PET-MAD-S 1.6 (machine-learned potential) predicts that In3W (Fm-3m) has a conventional cell volume (16 atoms) of 331.4 Å³ and a volume per atom of 20.71 Å³.
DFT (r2SCAN) gives CsPbBi intermetallic (C2221) a cell volume V of 1060 Å³ and a number of formula units Z of 8.
PBEsol+U predicts that B4 MgS has a unit cell volume (4 atoms) of 90.04 Å³.
mBEEF predicts that Na2TiTeO6 (Fm-3m) has a unit cell volume (Z = 4) of 449.9 Å³ and a volume per atom of 11.25 Å³.